Simulation summary

P63/mmc TaS2(0001) on Fm-3m SrS(100)
functional: r2SCAN+rVV10 with HSE06 band edges
remark: this method failed a lab check: a barrier's change between two metals on one substrate
electron barrier: 3.07 eV
hole barrier: 0.350 eV

nickel germanide contact on aluminum phosphide (110)
functional: r2SCAN with HSE06 band edges
remark: this method failed a lab check: a barrier's change between two contacts on one III–V crystal; this method failed a lab check: a barrier's change between two nitrides or other such compounds on Si or Ge
electron barrier: 0.83 eV
hole barrier: 1.43 eV

WSi2 on AlSb(110)
functional: r2SCAN with HSE06 band edges
remark: this method failed a lab check: a barrier's change between two contacts on one III–V crystal; this method failed a lab check: a barrier's change between two nitrides or other such compounds on Si or Ge
electron barrier: 0.81 eV
hole barrier: 0.76 eV

VPt2 contact on c-BN(001)
functional: r2SCAN with HSE06 band edges
remark: this method failed its lab check
electron barrier: 3.42 eV
hole barrier: 2.36 eV

orthorhombic FeAl3Si2(100) deposited on tetragonal lanthanum copper oxysulfide (101)
functional: r2SCAN+rVV10 with HSE06 band edges
remark: this method failed a lab check: a barrier's change between two metals on one substrate
electron barrier: 1.03 eV
hole barrier: 1.83 eV

Cu3Au(111) on LaAlO3(10−14) (rhombohedral perovskite structure)
functional: r2SCAN+rVV10 with HSE06 band edges
electron barrier: 1.77 eV

nickel arsenide contact on diamond(111)
functional: r2SCAN with HSE06 band edges
remark: this method failed its lab check
electron barrier: 4.35 eV
hole barrier: 0.95 eV

face-centered cubic palladium(100) deposited on tetragonal InGaAs2(001) [zincblende (100)]
functional: r2SCAN+rVV10 with HSE06 band edges
remark: this method failed a lab check: a barrier's change between two metals on one substrate
electron barrier: 0.19 eV
hole barrier: 0.37 eV